Calculated properties

With r²SCAN+rVV10, we obtain for the potassium thorium plutonium telluride K2Th2PuTe6 (C2/m, no. 12) a plasma frequency of 0.65 eV, a rms Fermi velocity of 1.13 ×10⁵ m/s, a resistivity times mean free path of 184 ×10⁻¹⁶ Ω m², a lowest plasma frequency of 0.46 eV, a highest plasma frequency of 0.76 eV and a resistivity times mean free path along best axis of 134 ×10⁻¹⁶ Ω m².
With r2SCAN, we obtain for the rhodium platinum boride RhPt7B3 (Cm, no. 8) a plasma frequency of 5.05 eV, a rms Fermi velocity of 5.40 ×10⁵ m/s, a resistivity times mean free path of 11.3 ×10⁻¹⁶ Ω m², a lowest plasma frequency of 4.44 eV, a highest plasma frequency of 5.70 eV and a resistivity times mean free path along best axis of 9.59 ×10⁻¹⁶ Ω m².
Calculations on Sn4AuSeS2 (P2/m, no. 10) with r2SCAN yield a plasma frequency of 4.17 eV, a rms Fermi velocity of 7.44 ×10⁵ m/s, a resistivity times mean free path of 22.8 ×10⁻¹⁶ Ω m², a lowest plasma frequency of 4.01 eV, a highest plasma frequency of 4.27 eV and a resistivity times mean free path along best axis of 20.3 ×10⁻¹⁶ Ω m².
With r2SCAN, we obtain for the titanium nickel rhodium germanide TiNiRhGe (I-4m2, no. 119) a plasma frequency of 1.77 eV, a rms Fermi velocity of 3.40 ×10⁵ m/s, a resistivity times mean free path of 59.1 ×10⁻¹⁶ Ω m², a lowest plasma frequency of 1.35 eV, a highest plasma frequency of 2.39 eV and a resistivity times mean free path along best axis of 37.3 ×10⁻¹⁶ Ω m².
Calculations on Au7Al2Sn2 (P-1) with r2SCAN yield a plasma frequency of 5.51 eV, a rms Fermi velocity of 8.37 ×10⁵ m/s, a resistivity times mean free path of 14.4 ×10⁻¹⁶ Ω m², a lowest plasma frequency of 4.83 eV, a highest plasma frequency of 6.22 eV and a resistivity times mean free path along best axis of 11.8 ×10⁻¹⁶ Ω m².
Calculations on Sr2Au4In3Ga (P-4m2) with r2SCAN yield a plasma frequency of 4.98 eV, a rms Fermi velocity of 7.37 ×10⁵ m/s, a resistivity times mean free path of 15.0 ×10⁻¹⁶ Ω m², a lowest plasma frequency of 3.29 eV, a highest plasma frequency of 5.64 eV and a resistivity times mean free path along best axis of 11.6 ×10⁻¹⁶ Ω m².
With r2SCAN, we obtain for intermetallic GaSn (Pm-3m, no. 221) a plasma frequency of 11.45 eV, a rms Fermi velocity of 15.6 ×10⁵ m/s and a resistivity times mean free path of 6.04 ×10⁻¹⁶ Ω m².
Calculations on intermetallic Ca2Cu7Ga3 (P2/m, no. 10) with r2SCAN yield a plasma frequency of 6.07 eV, a rms Fermi velocity of 7.30 ×10⁵ m/s, a resistivity times mean free path of 10.6 ×10⁻¹⁶ Ω m², a lowest plasma frequency of 5.01 eV, a highest plasma frequency of 6.93 eV and a resistivity times mean free path along best axis of 8.32 ×10⁻¹⁶ Ω m².
With r²SCAN+rVV10, we obtain for Y7RuBr12 (R-3) a plasma frequency of 0.72 eV, a rms Fermi velocity of 1.81 ×10⁵ m/s, a resistivity times mean free path of 177 ×10⁻¹⁶ Ω m², a lowest plasma frequency of 0.59 eV, a highest plasma frequency of 0.78 eV and a resistivity times mean free path along best axis of 153 ×10⁻¹⁶ Ω m².
Calculations on the iron rhodium silicide Fe2RhSi (P4mm, no. 99) with r2SCAN yield a plasma frequency of 4.25 eV, a rms Fermi velocity of 5.20 ×10⁵ m/s, a resistivity times mean free path of 16.3 ×10⁻¹⁶ Ω m², a lowest plasma frequency of 3.71 eV, a highest plasma frequency of 4.50 eV and a resistivity times mean free path along best axis of 14.8 ×10⁻¹⁶ Ω m².
Calculations on intermetallic Y2Mg3In3 (Pmmm, no. 47) with r2SCAN yield a plasma frequency of 4.35 eV, a rms Fermi velocity of 6.52 ×10⁵ m/s, a resistivity times mean free path of 18.0 ×10⁻¹⁶ Ω m², a lowest plasma frequency of 4.22 eV, a highest plasma frequency of 4.46 eV and a resistivity times mean free path along best axis of 17.0 ×10⁻¹⁶ Ω m².
Calculations on the zirconium ruthenium antimonide Zr3Ru4Sb (R-3m, no. 166) with r2SCAN yield a plasma frequency of 2.46 eV, a rms Fermi velocity of 2.57 ×10⁵ m/s, a resistivity times mean free path of 24.8 ×10⁻¹⁶ Ω m², a lowest plasma frequency of 2.44 eV, a highest plasma frequency of 2.49 eV and a resistivity times mean free path along best axis of 22.3 ×10⁻¹⁶ Ω m².
With r2SCAN, we obtain for intermetallic Y2Cu4InGa3 (P-4m2, no. 115) a plasma frequency of 5.70 eV, a rms Fermi velocity of 7.00 ×10⁵ m/s, a resistivity times mean free path of 11.3 ×10⁻¹⁶ Ω m², a lowest plasma frequency of 5.23 eV, a highest plasma frequency of 5.92 eV and a resistivity times mean free path along best axis of 10.2 ×10⁻¹⁶ Ω m².
Calculations on Zr2FeZn (P4/mmm) with r2SCAN yield a plasma frequency of 3.71 eV, a rms Fermi velocity of 3.60 ×10⁵ m/s, a resistivity times mean free path of 14.3 ×10⁻¹⁶ Ω m², a lowest plasma frequency of 3.51 eV, a highest plasma frequency of 3.81 eV and a resistivity times mean free path along best axis of 13.8 ×10⁻¹⁶ Ω m².
With r2SCAN, we obtain for Sc5Au2Ga2 (Cmce) a plasma frequency of 2.16 eV, a rms Fermi velocity of 2.37 ×10⁵ m/s, a resistivity times mean free path of 29.2 ×10⁻¹⁶ Ω m², a lowest plasma frequency of 1.80 eV, a highest plasma frequency of 2.53 eV and a resistivity times mean free path along best axis of 24.1 ×10⁻¹⁶ Ω m².
Calculations on intermetallic La3CoIn (C2/m, no. 12) with r2SCAN yield a plasma frequency of 2.48 eV, a rms Fermi velocity of 3.13 ×10⁵ m/s, a resistivity times mean free path of 26.4 ×10⁻¹⁶ Ω m², a lowest plasma frequency of 2.27 eV, a highest plasma frequency of 2.83 eV and a resistivity times mean free path along best axis of 20.9 ×10⁻¹⁶ Ω m².
With r2SCAN, we obtain for the nickel bismuth arsenide NiBiAs (P21/c, no. 14) a plasma frequency of 4.12 eV, a rms Fermi velocity of 5.52 ×10⁵ m/s, a resistivity times mean free path of 16.9 ×10⁻¹⁶ Ω m², a lowest plasma frequency of 3.93 eV, a highest plasma frequency of 4.29 eV and a resistivity times mean free path along best axis of 16.0 ×10⁻¹⁶ Ω m².
With r2SCAN, we obtain for Y3SiO (Pnma) a plasma frequency of 1.48 eV, a rms Fermi velocity of 2.54 ×10⁵ m/s, a resistivity times mean free path of 64.5 ×10⁻¹⁶ Ω m², a lowest plasma frequency of 1.25 eV, a highest plasma frequency of 1.67 eV and a resistivity times mean free path along best axis of 53.9 ×10⁻¹⁶ Ω m².
With r2SCAN, we obtain for intermetallic Ti3Zn2Ga2 (Cmmm, no. 65) a plasma frequency of 2.46 eV, a rms Fermi velocity of 2.66 ×10⁵ m/s, a resistivity times mean free path of 23.3 ×10⁻¹⁶ Ω m², a lowest plasma frequency of 1.91 eV, a highest plasma frequency of 3.22 eV and a resistivity times mean free path along best axis of 14.2 ×10⁻¹⁶ Ω m².
Calculations on the cerium nickel boride CeNiB4 (I4/mmm, no. 139) with r2SCAN yield a plasma frequency of 2.04 eV, a rms Fermi velocity of 1.50 ×10⁵ m/s, a resistivity times mean free path of 19.2 ×10⁻¹⁶ Ω m², a lowest plasma frequency of 1.98 eV, a highest plasma frequency of 2.17 eV and a resistivity times mean free path along best axis of 17.6 ×10⁻¹⁶ Ω m².
Calculations on intermetallic Pd4Zn (R-3m, no. 166) with r2SCAN yield a plasma frequency of 5.76 eV, a rms Fermi velocity of 5.30 ×10⁵ m/s, a resistivity times mean free path of 9.18 ×10⁻¹⁶ Ω m², a lowest plasma frequency of 4.95 eV, a highest plasma frequency of 6.12 eV and a resistivity times mean free path along best axis of 7.46 ×10⁻¹⁶ Ω m².
With r2SCAN, we obtain for Hf4NSe5 (C2/m, no. 12) a plasma frequency of 2.29 eV, a rms Fermi velocity of 3.95 ×10⁵ m/s, a resistivity times mean free path of 40.2 ×10⁻¹⁶ Ω m², a lowest plasma frequency of 0.96 eV, a highest plasma frequency of 3.58 eV and a resistivity times mean free path along best axis of 17.0 ×10⁻¹⁶ Ω m².
With r2SCAN, we obtain for RhGa2Al (Cmcm) a plasma frequency of 4.53 eV, a rms Fermi velocity of 6.58 ×10⁵ m/s, a resistivity times mean free path of 16.9 ×10⁻¹⁶ Ω m², a lowest plasma frequency of 3.71 eV, a highest plasma frequency of 4.94 eV and a resistivity times mean free path along best axis of 14.9 ×10⁻¹⁶ Ω m².
With r2SCAN, we obtain for MoSnSb (Fddd) a plasma frequency of 2.98 eV, a rms Fermi velocity of 3.08 ×10⁵ m/s, a resistivity times mean free path of 19.0 ×10⁻¹⁶ Ω m², a lowest plasma frequency of 2.20 eV, a highest plasma frequency of 3.53 eV and a resistivity times mean free path along best axis of 14.4 ×10⁻¹⁶ Ω m².
With r²SCAN+U, we obtain for the sodium plutonium fluoride Na3Pu2F8 (Cmmm, no. 65) a plasma frequency of 0.71 eV, a rms Fermi velocity of 0.78 ×10⁵ m/s, a resistivity times mean free path of 80.2 ×10⁻¹⁶ Ω m², a lowest plasma frequency of 0.06 eV, a highest plasma frequency of 1.05 eV and a resistivity times mean free path along best axis of 38.2 ×10⁻¹⁶ Ω m².
With r²SCAN+rVV10, we obtain for Y3SbSe2 (P-3m1) a plasma frequency of 4.18 eV, a rms Fermi velocity of 6.39 ×10⁵ m/s, a resistivity times mean free path of 19.2 ×10⁻¹⁶ Ω m², a lowest plasma frequency of 3.72 eV, a highest plasma frequency of 4.39 eV and a resistivity times mean free path along best axis of 17.3 ×10⁻¹⁶ Ω m².
Calculations on intermetallic Fe5Zn2Al (I4/mmm, no. 139) with r2SCAN yield a plasma frequency of 4.70 eV, a rms Fermi velocity of 4.99 ×10⁵ m/s, a resistivity times mean free path of 14.0 ×10⁻¹⁶ Ω m², a lowest plasma frequency of 4.66 eV, a highest plasma frequency of 4.71 eV and a resistivity times mean free path along best axis of 13.8 ×10⁻¹⁶ Ω m².
With r2SCAN, we obtain for intermetallic La7Pt16 (I-42m, no. 121) a plasma frequency of 2.41 eV, a rms Fermi velocity of 2.70 ×10⁵ m/s, a resistivity times mean free path of 25.8 ×10⁻¹⁶ Ω m², a lowest plasma frequency of 1.99 eV, a highest plasma frequency of 2.59 eV and a resistivity times mean free path along best axis of 22.6 ×10⁻¹⁶ Ω m².
Calculations on intermetallic Ta4WRu3 (I4/mmm, no. 139) with r2SCAN yield a plasma frequency of 3.94 eV, a rms Fermi velocity of 3.75 ×10⁵ m/s, a resistivity times mean free path of 13.4 ×10⁻¹⁶ Ω m², a lowest plasma frequency of 3.10 eV, a highest plasma frequency of 4.31 eV and a resistivity times mean free path along best axis of 11.3 ×10⁻¹⁶ Ω m².
Calculations on the rubidium telluride RbTe6 (C2/c, no. 15) with r²SCAN+rVV10 yield a plasma frequency of 4.09 eV, a rms Fermi velocity of 13.1 ×10⁵ m/s, a resistivity times mean free path of 38.7 ×10⁻¹⁶ Ω m², a lowest plasma frequency of 0.20 eV, a highest plasma frequency of 7.06 eV and a resistivity times mean free path along best axis of 13.0 ×10⁻¹⁶ Ω m².
With r2SCAN, we obtain for intermetallic CuAuZn2 (I4/mmm, no. 139) a plasma frequency of 9.42 eV, a rms Fermi velocity of 14.0 ×10⁵ m/s, a resistivity times mean free path of 7.85 ×10⁻¹⁶ Ω m², a lowest plasma frequency of 9.09 eV, a highest plasma frequency of 10.05 eV and a resistivity times mean free path along best axis of 7.11 ×10⁻¹⁶ Ω m².
With r2SCAN, we obtain for intermetallic CuAu3Zn2 (Cmmm, no. 65) a plasma frequency of 8.60 eV, a rms Fermi velocity of 12.9 ×10⁵ m/s, a resistivity times mean free path of 8.80 ×10⁻¹⁶ Ω m², a lowest plasma frequency of 8.52 eV, a highest plasma frequency of 8.66 eV and a resistivity times mean free path along best axis of 8.61 ×10⁻¹⁶ Ω m².